According to r2SCAN+rVV10, HgGe2S4 (space group I4/m) has an average atomic basin volume of mercury from Bader analysis of 40.4 Å^3, an average atomic basin volume of germanium from Bader analysis of 13.0 Å^3 and an average atomic basin volume of sulfur from Bader analysis of 30.3 Å^3.
According to DFT-r2SCAN, Rh4TaSc3 (space group No. 123) has an average atomic basin volume of scandium from Bader analysis of 10.2 Å^3, an average atomic basin volume of tantalum from Bader analysis of 13.8 Å^3 and an average atomic basin volume of rhodium from Bader analysis of 21.8 Å^3.
At the r2SCAN+rVV10 level, Gd2PCl2 (space group No. 164) shows an average atomic basin volume of gadolinium from Bader analysis of 17.5 Å^3, an average atomic basin volume of phosphorus from Bader analysis of 28.6 Å^3 and an average atomic basin volume of chlorine from Bader analysis of 31.3 Å^3.
At the DFT-r2SCAN level, ordered Hf0.5Ti1.5Nb (space group No. 12) shows an average atomic basin volume of hafnium from Bader analysis of 19.6 Å^3, an average atomic basin volume of titanium from Bader analysis of 14.2 Å^3 and an average atomic basin volume of niobium from Bader analysis of 24.3 Å^3.
At the DFT-r2SCAN level, Al2NiLu (space group No. 63) shows an average atomic basin volume of lutetium from Bader analysis of 15.3 Å^3, an average atomic basin volume of nickel from Bader analysis of 26.2 Å^3 and an average atomic basin volume of aluminum from Bader analysis of 12.7 Å^3.
According to DFT-r2SCAN, GaAgSiS4 (space group No. 82) has an average atomic basin volume of silver from Bader analysis of 21.2 Å^3, an average atomic basin volume of gallium from Bader analysis of 12.6 Å^3, an average atomic basin volume of silicon from Bader analysis of 5.8 Å^3 and an average atomic basin volume of sulfur from Bader analysis of 28.8 Å^3.
According to r2SCAN+rVV10, K2CdSbH (space group P21/m) has an average atomic basin volume of potassium from Bader analysis of 23.8 Å^3, an average atomic basin volume of cadmium from Bader analysis of 24.6 Å^3, an average atomic basin volume of antimony from Bader analysis of 50.3 Å^3 and an average atomic basin volume of hydrogen from Bader analysis of 18.1 Å^3.
According to DFT-r2SCAN, Br-sodalite Al3Na4Si3O12Br has an average atomic basin volume of sodium from Bader analysis of 9.5 Å^3, an average atomic basin volume of aluminum from Bader analysis of 3.5 Å^3, an average atomic basin volume of silicon from Bader analysis of 2.8 Å^3, an average atomic basin volume of oxygen from Bader analysis of 19.8 Å^3 and an average atomic basin volume of bromine from Bader analysis of 55.3 Å^3.
According to DFT-r2SCAN, InAgTeS4 (space group No. 74) has an average atomic basin volume of silver from Bader analysis of 23.0 Å^3, an average atomic basin volume of indium from Bader analysis of 15.2 Å^3, an average atomic basin volume of tellurium from Bader analysis of 20.3 Å^3 and an average atomic basin volume of sulfur from Bader analysis of 26.8 Å^3.
According to DFT-r2SCAN, TiW4B6 (space group Cmmm) has an average atomic basin volume of titanium from Bader analysis of 8.1 Å^3, an average atomic basin volume of tungsten from Bader analysis of 12.9 Å^3 and an average atomic basin volume of boron from Bader analysis of 8.1 Å^3.
According to r2SCAN+rVV10, Nb2CoSe4S2 (space group No. 12) has an average atomic basin volume of cobalt from Bader analysis of 12.5 Å^3, an average atomic basin volume of niobium from Bader analysis of 12.7 Å^3, an average atomic basin volume of selenium from Bader analysis of 25.6 Å^3 and an average atomic basin volume of sulfur from Bader analysis of 22.9 Å^3.
At the r2SCAN+rVV10 level, In2Cs3Br9 (space group No. 194) shows an average atomic basin volume of cesium from Bader analysis of 38.6 Å^3, an average atomic basin volume of indium from Bader analysis of 15.2 Å^3 and an average atomic basin volume of bromine from Bader analysis of 37.8 Å^3.
According to DFT-r2SCAN, Na2GeOS2 (space group No. 36) has an average atomic basin volume of sodium from Bader analysis of 9.7 Å^3, an average atomic basin volume of germanium from Bader analysis of 10.9 Å^3, an average atomic basin volume of oxygen from Bader analysis of 16.9 Å^3 and an average atomic basin volume of sulfur from Bader analysis of 38.8 Å^3.
According to r2SCAN+rVV10, PuIBr (space group No. 12) has an average atomic basin volume of plutonium from Bader analysis of 23.9 Å^3, an average atomic basin volume of iodine from Bader analysis of 44.5 Å^3 and an average atomic basin volume of bromine from Bader analysis of 35.6 Å^3.
According to r2SCAN+rVV10, CuSrCsBr4 (space group No. 11) has an average atomic basin volume of cesium from Bader analysis of 38.8 Å^3, an average atomic basin volume of strontium from Bader analysis of 19.6 Å^3, an average atomic basin volume of copper from Bader analysis of 14.8 Å^3 and an average atomic basin volume of bromine from Bader analysis of 37.8 Å^3.
According to r2SCAN+rVV10, RhFr4O4 (space group No. 12) has an average atomic basin volume of francium from Bader analysis of 36.9 Å^3, an average atomic basin volume of rhodium from Bader analysis of 17.9 Å^3 and an average atomic basin volume of oxygen from Bader analysis of 15.8 Å^3.
According to DFT-r2SCAN, In2ZnMgF6 (space group No. 225) has an average atomic basin volume of magnesium from Bader analysis of 4.6 Å^3, an average atomic basin volume of zinc from Bader analysis of 8.6 Å^3, an average atomic basin volume of indium from Bader analysis of 22.5 Å^3 and an average atomic basin volume of fluorine from Bader analysis of 13.2 Å^3.
At the DFT-r2SCAN level, ordered Fe3Ga0.5Al0.5 (space group No. 123) shows an average atomic basin volume of iron from Bader analysis of 12.7 Å^3, an average atomic basin volume of gallium from Bader analysis of 13.0 Å^3 and an average atomic basin volume of aluminum from Bader analysis of 7.5 Å^3.
At the DFT-r2SCAN level, AlTi2N MAX phase shows an average atomic basin volume of titanium from Bader analysis of 10.1 Å^3, an average atomic basin volume of aluminum from Bader analysis of 20.8 Å^3 and an average atomic basin volume of nitrogen from Bader analysis of 11.2 Å^3.
According to DFT-r2SCAN, Mn5CrTa6 (space group No. 65) has an average atomic basin volume of tantalum from Bader analysis of 14.7 Å^3, an average atomic basin volume of chromium from Bader analysis of 12.8 Å^3 and an average atomic basin volume of manganese from Bader analysis of 13.8 Å^3.
At the r2SCAN+rVV10 level, CsScGeBr6 (space group P312) shows an average atomic basin volume of cesium from Bader analysis of 39.5 Å^3, an average atomic basin volume of scandium from Bader analysis of 10.4 Å^3, an average atomic basin volume of germanium from Bader analysis of 17.2 Å^3 and an average atomic basin volume of bromine from Bader analysis of 39.5 Å^3.
According to DFT-r2SCAN, PuPa3Li4Se8 (space group No. 166) has an average atomic basin volume of lithium from Bader analysis of 4.0 Å^3, an average atomic basin volume of protactinium from Bader analysis of 22.3 Å^3, an average atomic basin volume of plutonium from Bader analysis of 21.7 Å^3 and an average atomic basin volume of selenium from Bader analysis of 34.0 Å^3.
At the DFT-r2SCAN level, RuHgSrO5 (space group No. 176) shows an average atomic basin volume of strontium from Bader analysis of 17.2 Å^3, an average atomic basin volume of mercury from Bader analysis of 19.3 Å^3, an average atomic basin volume of ruthenium from Bader analysis of 10.7 Å^3 and an average atomic basin volume of oxygen from Bader analysis of 13.8 Å^3.
At the DFT-r2SCAN level, MnCoP2 (space group Pmc21) shows an average atomic basin volume of manganese from Bader analysis of 9.2 Å^3, an average atomic basin volume of cobalt from Bader analysis of 9.6 Å^3 and an average atomic basin volume of phosphorus from Bader analysis of 14.0 Å^3.